PBE0 predicts that triclinic RhAg3La2Ca3F18 (P1, no. 1) has a cell volume (Z = 1) of 375.0 Å³.
r2SCAN predicts that trigonal Sn3Ca9N2 (P-3m1, no. 164) has a cell volume of 359.1 Å³, a number of formula units Z of 1 and a volume per atom of 25.65 Å³.
PBEsol predicts that hexagonal AgPdSc (P6_3/mmc, no. 194) has a cell volume (6 atoms) of 103.2 Å³.
r2SCAN+rVV10 predicts that SrIn2SnO6 (R-3) has a cell volume (hexagonal axes, Z = 3) of 461.7 Å³.
GFN1-xTB (tight binding) predicts that monoclinic Ga2InAlP3As (Pm, no. 6) has a cell volume of 184.2 Å³, a number of atoms in the cell of 8 and a volume per atom of 23.03 Å³.
r2SCAN+D4 gives tetragonal AcOBr (P4/nmm, no. 129) a cell volume (Z = 2) of 137.7 Å³.
PBE gives monoclinic VNbN2 (Cm, no. 8) a cell volume of 315.2 Å³ and a number of atoms in the cell of 32.
vdW-DF gives hexagonal Ta5Sc (P-62m, no. 189) a cell volume of 117.7 Å³ and a number of formula units Z of 1.
r2SCAN gives trigonal Sn2Ag7 (P-3m1, no. 164) a cell volume (Z = 1) of 169.1 Å³ and a volume per atom of 18.79 Å³.
SevenNet-l3i5 (machine-learned potential) predicts that Cr3SnGe2 (P6/mmm) has a cell volume (Z = 1) of 97.35 Å³.
PET-OMat-S (machine-learned potential) predicts that AgCrS2 (R3m) has a cell volume (hexagonal axes) of 222.0 Å³ and a number of formula units Z of 3.
PET-OMAD-S (machine-learned potential) predicts that tetragonal V3O (I-42m, no. 121) has a cell volume (Z = 8) of 354.4 Å³ and a volume per atom of 11.08 Å³.
r2SCAN gives T2-MgAl2C2 (P-3m1) a cell volume (5 atoms) of 56.95 Å³.
rev-vdW-DF2 gives rhombohedral ScHBrI (R3m, no. 160) a cell volume (hexagonal axes, 12 atoms) of 256.2 Å³ and a volume per atom of 21.35 Å³.
r2SCAN+rVV10 gives rhombohedral Pd3Te8 (R-3, no. 148) a cell volume (hexagonal axes, 33 atoms) of 830.3 Å³ and a volume per atom of 25.16 Å³.
PBE gives wurtzite ZnO (P63mc) a cell volume of 48.82 Å³ and a number of atoms in the cell of 4.
MACE-MPA-0 (machine-learned potential) gives MgCd4Se2Te3 (R3m) a cell volume (hexagonal axes) of 1011 Å³ and a number of formula units Z of 3.
r2SCAN predicts that monoclinic ZrRb2Te3 (P2_1/c, no. 14) has a cell volume (Z = 4) of 955.0 Å³ and a volume per atom of 39.79 Å³.
PET-OMat-S (machine-learned potential) gives triclinic GeO2 (P1, no. 1) a cell volume (12 atoms) of 241.4 Å³ and a volume per atom of 20.12 Å³.
r2SCAN gives BaOs2Si2 (I4/mmm) a cell volume (10 atoms) of 204.9 Å³.
r2SCAN predicts that Mg8In7RuF40 (C2) has a cell volume of 1462 Å³ and a number of formula units Z of 2.
PET-MAD-S 1.6+D3(BJ) (machine-learned potential) gives orthorhombic BaI2 a cell volume (Z = 4) of 500.0 Å³.
TM predicts that TiAl2 (P6/mmm) has a cell volume (Z = 1) of 47.22 Å³ and a volume per atom of 15.74 Å³.
r2SCAN predicts that orthorhombic Sc4C2P (Cmcm, no. 63) has a cell volume (28 atoms) of 439.3 Å³.